DFT results

compound  symmetry  theory  result  experiment
NaAmIrH₆  #216  r²SCAN  site moments (Am) 6.28 μB  -
Sr4AlIrO8  P21/c  r²SCAN  site moments (Ir) 0.81 μB  -
KTi₂Cl₆  #12  r²SCAN+U+rVV10  site moments (Ti) 1.20 μB  -
VSb₃(PO₄)₄  #6  r²SCAN+U  site moments (V) 1.50 μB  -
FeNi  Pmmn  r²SCAN  site moments (Fe) 2.96 μB; site moments (Ni) 0.77 μB  Fe0.5Ni0.5 (alloy, Fm-3m): ordered moment = 2.6 μB (for Fe, neutron diffraction and magnetometry), ordered moment = 0.67 μB (for Ni, neutron diffraction and magnetometry)
BaRhO₃  #194  r²SCAN  site moments (Rh) 0.23 μB; site moments (O) 0.07 μB  -
Fe₃Zn₄  #176  r²SCAN  site moments (Fe) 2.76 μB  -
Pd5Pt  C2/m  r²SCAN  site moments (Pt) 0.50 μB  -
K₂EuP₄O₁₂  #82  r²SCAN  site moments (Eu) 6.77 μB  -
tetragonal Zr₂Fe  -  r²SCAN  site moments (Zr) -0.18 μB; site moments (Fe) 2.26 μB  -
C₁₈H₁₀Ca₂CuO₁₄  #2  r²SCAN+rVV10  site moments (Cu) 0.67 μB  -
CoIr₆B₃  #11  r²SCAN  site moments (Co) 2.10 μB  -
Rb₃Tl₃MnCl₈  #166  r²SCAN+U+rVV10  site moments (Mn) 4.54 μB  -
FeNi₃Pt₂  #69  r²SCAN  site moments (Fe) 3.24 μB  -
ScHf2Ga2  P4/mbm  r²SCAN  site moments (Sc) 0.27 μB; site moments (Hf) 0.15 μB  -
CrPuO6  C2  r²SCAN+rVV10  site moments (Pu) 1.63 μB  -
Ca₂PuTiN₄  #10  r²SCAN  site moments (Pu) 3.52 μB; site moments (Ti) 0.12 μB  -
UNiP₂  #139  r²SCAN  site moments (U) 1.86 μB; site moments (Ni) -0.47 μB  -
MnOF  P41212  r²SCAN+U  site moments (Mn) 3.41 μB; site moments (O) -0.05 μB; site moments (F) 0.07 μB  -
CuSb₂Xe₂F₁₆  #14  r²SCAN+rVV10  site moments (Cu) 0.78 μB  -
Cs₂UF₆  #71  r²SCAN+U  site moments (U) 1.68 μB  -
Sc₂MoMn₅B₂  #127  r²SCAN  site moments (Sc) -0.35 μB; site moments (Mo) -1.24 μB; site moments (B) -0.26 μB  -
Sc₂TiNbGe₂  #115  r²SCAN  site moments (Sc) 0.12 μB; site moments (Nb) 0.04 μB  -
Cs₂RbCrOF₅  #42  r²SCAN+U  site moments (Cr) 1.62 μB; site moments (O) -0.14 μB  -
CoRh₂Pt  #119  r²SCAN  site moments (Co) 2.24 μB; site moments (Pt) 0.23 μB  -
Ti₂Ni₉In  #123  r²SCAN  site moments (Ti) -0.05 μB  -
TiNbNi2Si4  P4mm  r²SCAN  site moments (Ti) 0.26 μB; site moments (Nb) 0.11 μB; site moments (Ni) 0.46 μB  -
NaCuCoO₄  #10  r²SCAN+U  site moments (Cu) 0.53 μB; site moments (Co) -0.04 μB  -
Na₂AgMnCl₆  #1  r²SCAN+U  site moments (Ag) -0.24 μB; site moments (Mn) 4.20 μB  -
Ba₄FeGa₂S₆F₄  #62  r²SCAN  site moments (Fe) 3.48 μB  -
TaNi₅Pt₆  #65  r²SCAN  site moments (Ta) -0.10 μB  -
LaCeH₂I₄  #187  r²SCAN+rVV10  site moments (Ce) 0.95 μB  -